DFT results

formula & theory & effective Hubbard U of the defect [eV] & binding energy Eb [eV] \\
\hline
VO3 (threefold site) adjacent to Ti and Sr in HfO₂ with Δμ(O) = −2 eV & HSE06 & 1.15 & 2.80 \\